LaMg3Sb3 (space group R-3) | r2SCAN+rVV10 | isochoric heat capacity (50 K): 63.0 J/(mol K) | isochoric heat capacity (100 K): 118.3 J/(mol K) | isochoric heat capacity (200 K): 156.1 J/(mol K) | isochoric heat capacity (298 K): 165.9 J/(mol K) | isochoric heat capacity (600 K): 172.2 J/(mol K) | isochoric heat capacity (1000 K): 173.6 J/(mol K)
C3Ca3Se (space group P1) | r2SCAN | isochoric heat capacity (50 K): 30.1 J/(mol K) | isochoric heat capacity (100 K): 76.3 J/(mol K) | isochoric heat capacity (200 K): 120.4 J/(mol K) | isochoric heat capacity (298 K): 137.9 J/(mol K) | isochoric heat capacity (600 K): 158.9 J/(mol K) | isochoric heat capacity (1000 K): 167.3 J/(mol K)
K4P2O6·4H2O (space group Cc) | r2SCAN | isochoric heat capacity (50 K): 94 J/(mol K) | isochoric heat capacity (100 K): 194 J/(mol K) | isochoric heat capacity (200 K): 293 J/(mol K) | isochoric heat capacity (298 K): 353 J/(mol K) | isochoric heat capacity (600 K): 454 J/(mol K) | isochoric heat capacity (1000 K): 509 J/(mol K)
HRbSe (space group P2_1/m) | r2SCAN+rVV10 | isochoric heat capacity (50 K): 36.0 J/(mol K) | isochoric heat capacity (100 K): 49.2 J/(mol K) | isochoric heat capacity (200 K): 59.4 J/(mol K) | isochoric heat capacity (298 K): 63.0 J/(mol K) | isochoric heat capacity (600 K): 66.6 J/(mol K) | isochoric heat capacity (1000 K): 69.6 J/(mol K) [expt.: HRbSe (α): heat capacity = 16.4 cal/(mol K) (298 to 420 K, constant Cp from heat content over range)]
CsCl-type CdSc | r2SCAN | isochoric heat capacity (50 K): 20.8 J/(mol K) | isochoric heat capacity (100 K): 36.8 J/(mol K) | isochoric heat capacity (200 K): 45.8 J/(mol K) | isochoric heat capacity (298 K): 48.0 J/(mol K) | isochoric heat capacity (600 K): 49.4 J/(mol K) | isochoric heat capacity (1000 K): 49.8 J/(mol K)
AsGaInP (space group R3m) | r2SCAN+rVV10 | isochoric heat capacity (50 K): 28.4 J/(mol K) | isochoric heat capacity (100 K): 56.4 J/(mol K) | isochoric heat capacity (200 K): 83.2 J/(mol K) | isochoric heat capacity (298 K): 91.6 J/(mol K) | isochoric heat capacity (600 K): 97.6 J/(mol K) | isochoric heat capacity (1000 K): 98.8 J/(mol K)
Fe2SiO4 (space group Pnma) | r2SCAN+U | isochoric heat capacity (50 K): 16.1 J/(mol K) | isochoric heat capacity (100 K): 51.1 J/(mol K) | isochoric heat capacity (200 K): 99.4 J/(mol K) | isochoric heat capacity (298 K): 126.0 J/(mol K) | isochoric heat capacity (600 K): 157.5 J/(mol K) | isochoric heat capacity (1000 K): 168.0 J/(mol K) [expt.: heat capacity = 132.8 J/(mol K) (298 K)]
La4OSe6V (space group P6_3mc) | r2SCAN | isochoric heat capacity (50 K): 112 J/(mol K) | isochoric heat capacity (100 K): 211 J/(mol K) | isochoric heat capacity (200 K): 270 J/(mol K) | isochoric heat capacity (298 K): 284 J/(mol K) | isochoric heat capacity (600 K): 295 J/(mol K) | isochoric heat capacity (1000 K): 298 J/(mol K)
HgInAsSe (space group R3m) | r2SCAN+rVV10 | isochoric heat capacity (50 K): 46.0 J/(mol K) | isochoric heat capacity (100 K): 74.0 J/(mol K) | isochoric heat capacity (200 K): 91.6 J/(mol K) | isochoric heat capacity (298 K): 96.0 J/(mol K) | isochoric heat capacity (600 K): 98.8 J/(mol K) | isochoric heat capacity (1000 K): 99.6 J/(mol K)
AgGaTe4Zn2 (space group I-42m) | r2SCAN+rVV10 | isochoric heat capacity (50 K): 88.8 J/(mol K) | isochoric heat capacity (100 K): 150.4 J/(mol K) | isochoric heat capacity (200 K): 184.8 J/(mol K) | isochoric heat capacity (298 K): 192.8 J/(mol K) | isochoric heat capacity (600 K): 197.6 J/(mol K) | isochoric heat capacity (1000 K): 199.2 J/(mol K)
N4Sc4Zr (space group I4/m) | r2SCAN | isochoric heat capacity (50 K): 11.7 J/(mol K) | isochoric heat capacity (100 K): 55.8 J/(mol K) | isochoric heat capacity (200 K): 136.8 J/(mol K) | isochoric heat capacity (298 K): 175.5 J/(mol K) | isochoric heat capacity (600 K): 210.6 J/(mol K) | isochoric heat capacity (1000 K): 219.6 J/(mol K)
Sb2Si3O9 (space group P63/m) | r2SCAN+rVV10 | isochoric heat capacity (50 K): 42 J/(mol K) | isochoric heat capacity (100 K): 99 J/(mol K) | isochoric heat capacity (200 K): 181 J/(mol K) | isochoric heat capacity (298 K): 232 J/(mol K) | isochoric heat capacity (600 K): 304 J/(mol K) | isochoric heat capacity (1000 K): 330 J/(mol K)
MoO6TiV2 (space group R3) | r2SCAN+U | isochoric heat capacity (50 K): 15 J/(mol K) | isochoric heat capacity (100 K): 62 J/(mol K) | isochoric heat capacity (200 K): 146 J/(mol K) | isochoric heat capacity (298 K): 190 J/(mol K) | isochoric heat capacity (600 K): 232 J/(mol K) | isochoric heat capacity (1000 K): 243 J/(mol K)
La2O11Ti4 (space group C2/c) | r2SCAN | isochoric heat capacity (50 K): 46 J/(mol K) | isochoric heat capacity (100 K): 128 J/(mol K) | isochoric heat capacity (200 K): 253 J/(mol K) | isochoric heat capacity (298 K): 321 J/(mol K) | isochoric heat capacity (600 K): 393 J/(mol K) | isochoric heat capacity (1000 K): 411 J/(mol K)
GaI4Tl (space group P2_1/c) | r2SCAN+rVV10 | isochoric heat capacity (50 K): 100.8 J/(mol K) | isochoric heat capacity (100 K): 128.4 J/(mol K) | isochoric heat capacity (200 K): 142.8 J/(mol K) | isochoric heat capacity (298 K): 146.4 J/(mol K) | isochoric heat capacity (600 K): 148.8 J/(mol K) | isochoric heat capacity (1000 K): 149.4 J/(mol K)
Sr4Mn3O8Cl2 (space group I4/mmm) | r2SCAN+U+rVV10 | isochoric heat capacity (50 K): 58 J/(mol K) | isochoric heat capacity (100 K): 168 J/(mol K) | isochoric heat capacity (200 K): 296 J/(mol K) | isochoric heat capacity (298 K): 352 J/(mol K) | isochoric heat capacity (600 K): 403 J/(mol K) | isochoric heat capacity (1000 K): 416 J/(mol K)
BiSe2 (space group C2/m) | r2SCAN+rVV10 | isochoric heat capacity (50 K): 38.1 J/(mol K) | isochoric heat capacity (100 K): 59.4 J/(mol K) | isochoric heat capacity (200 K): 70.2 J/(mol K) | isochoric heat capacity (298 K): 72.6 J/(mol K) | isochoric heat capacity (600 K): 74.4 J/(mol K) | isochoric heat capacity (1000 K): 74.7 J/(mol K)
CuO4V (space group Imma) | r2SCAN+rVV10 | isochoric heat capacity (50 K): 13.2 J/(mol K) | isochoric heat capacity (100 K): 41.4 J/(mol K) | isochoric heat capacity (200 K): 83.4 J/(mol K) | isochoric heat capacity (298 K): 107.4 J/(mol K) | isochoric heat capacity (600 K): 135.6 J/(mol K) | isochoric heat capacity (1000 K): 144.0 J/(mol K)
calcium molybdate (CaMoO4) (space group I4_1/amd) | r2SCAN | isochoric heat capacity (50 K): 24.0 J/(mol K) | isochoric heat capacity (100 K): 58.8 J/(mol K) | isochoric heat capacity (200 K): 96.0 J/(mol K) | isochoric heat capacity (298 K): 113.4 J/(mol K) | isochoric heat capacity (600 K): 136.2 J/(mol K) | isochoric heat capacity (1000 K): 144.6 J/(mol K) [expt.: CaMoO4 (I41/a): heat capacity = 114.2 J/(mol K) (296.43 K)]
W2Se3S (space group P-6m2) | r2SCAN+rVV10 | isochoric heat capacity (50 K): 28.8 J/(mol K) | isochoric heat capacity (100 K): 76.2 J/(mol K) | isochoric heat capacity (200 K): 121.2 J/(mol K) | isochoric heat capacity (298 K): 135.6 J/(mol K) | isochoric heat capacity (600 K): 145.8 J/(mol K) | isochoric heat capacity (1000 K): 148.2 J/(mol K)
GdMo4Na5O16 (space group I4_1/a) | r2SCAN | isochoric heat capacity (50 K): 104 J/(mol K) | isochoric heat capacity (100 K): 257 J/(mol K) | isochoric heat capacity (200 K): 421 J/(mol K) | isochoric heat capacity (298 K): 499 J/(mol K) | isochoric heat capacity (600 K): 595 J/(mol K) | isochoric heat capacity (1000 K): 627 J/(mol K)
alpha-SV3 | r2SCAN | isochoric heat capacity (50 K): 9.6 J/(mol K) | isochoric heat capacity (100 K): 39.6 J/(mol K) | isochoric heat capacity (200 K): 74.4 J/(mol K) | isochoric heat capacity (298 K): 86.8 J/(mol K) | isochoric heat capacity (600 K): 96.4 J/(mol K) | isochoric heat capacity (1000 K): 98.4 J/(mol K)
B2Fe3O6 (space group Pnnm) | r2SCAN+U | isochoric heat capacity (50 K): 22 J/(mol K) | isochoric heat capacity (100 K): 75 J/(mol K) | isochoric heat capacity (200 K): 145 J/(mol K) | isochoric heat capacity (298 K): 184 J/(mol K) | isochoric heat capacity (600 K): 238 J/(mol K) | isochoric heat capacity (1000 K): 258 J/(mol K)
NaNb3O8 (space group Ibam) | r2SCAN | isochoric heat capacity (50 K): 29 J/(mol K) | isochoric heat capacity (100 K): 91 J/(mol K) | isochoric heat capacity (200 K): 178 J/(mol K) | isochoric heat capacity (298 K): 224 J/(mol K) | isochoric heat capacity (600 K): 275 J/(mol K) | isochoric heat capacity (1000 K): 290 J/(mol K)
silica (SiO2) (space group C222) | r2SCAN | isochoric heat capacity (50 K): 7.2 J/(mol K) | isochoric heat capacity (100 K): 16.5 J/(mol K) | isochoric heat capacity (200 K): 33.0 J/(mol K) | isochoric heat capacity (298 K): 44.1 J/(mol K) | isochoric heat capacity (600 K): 62.1 J/(mol K) | isochoric heat capacity (1000 K): 69.6 J/(mol K) [expt.: SiO2 (cristobalite): heat capacity = 10.56 cal/(mol K) (300 K)]
B2BaMnO6 (space group R-3) | r2SCAN+U | isochoric heat capacity (50 K): 26 J/(mol K) | isochoric heat capacity (100 K): 63 J/(mol K) | isochoric heat capacity (200 K): 121 J/(mol K) | isochoric heat capacity (298 K): 158 J/(mol K) | isochoric heat capacity (600 K): 212 J/(mol K) | isochoric heat capacity (1000 K): 234 J/(mol K)
HfSrTe3 (space group C2/m) | r2SCAN+rVV10 | isochoric heat capacity (50 K): 65.5 J/(mol K) | isochoric heat capacity (100 K): 103.0 J/(mol K) | isochoric heat capacity (200 K): 118.5 J/(mol K) | isochoric heat capacity (298 K): 122.0 J/(mol K) | isochoric heat capacity (600 K): 124.0 J/(mol K) | isochoric heat capacity (1000 K): 124.5 J/(mol K)
Ba9Ge4O (space group I4/m) | r2SCAN | isochoric heat capacity (50 K): 214 J/(mol K) | isochoric heat capacity (100 K): 298 J/(mol K) | isochoric heat capacity (200 K): 335 J/(mol K) | isochoric heat capacity (298 K): 342 J/(mol K) | isochoric heat capacity (600 K): 347 J/(mol K) | isochoric heat capacity (1000 K): 349 J/(mol K)
Ga5Pd (space group I4/mcm) | r2SCAN | isochoric heat capacity (50 K): 64.8 J/(mol K) | isochoric heat capacity (100 K): 114.0 J/(mol K) | isochoric heat capacity (200 K): 138.6 J/(mol K) | isochoric heat capacity (298 K): 144.6 J/(mol K) | isochoric heat capacity (600 K): 148.2 J/(mol K) | isochoric heat capacity (1000 K): 149.4 J/(mol K)
MnO6Sr2W (space group P2_1/c) | r2SCAN+U | isochoric heat capacity (50 K): 42 J/(mol K) | isochoric heat capacity (100 K): 101 J/(mol K) | isochoric heat capacity (200 K): 169 J/(mol K) | isochoric heat capacity (298 K): 202 J/(mol K) | isochoric heat capacity (600 K): 235 J/(mol K) | isochoric heat capacity (1000 K): 244 J/(mol K)
HgCdTe2 (space group Cm) | r2SCAN+rVV10 | isochoric heat capacity (50 K): 57.6 J/(mol K) | isochoric heat capacity (100 K): 84.0 J/(mol K) | isochoric heat capacity (200 K): 95.2 J/(mol K) | isochoric heat capacity (298 K): 97.6 J/(mol K) | isochoric heat capacity (600 K): 99.2 J/(mol K) | isochoric heat capacity (1000 K): 99.6 J/(mol K)
AuS2Ta (space group P-6m2) | r2SCAN | isochoric heat capacity (50 K): 28.0 J/(mol K) | isochoric heat capacity (100 K): 49.6 J/(mol K) | isochoric heat capacity (200 K): 76.4 J/(mol K) | isochoric heat capacity (298 K): 87.6 J/(mol K) | isochoric heat capacity (600 K): 96.4 J/(mol K) | isochoric heat capacity (1000 K): 98.4 J/(mol K)